Calculated properties

1. BrCl (Cm): rVV10 unit cell volume 251.0 Å³, number of formula units Z 4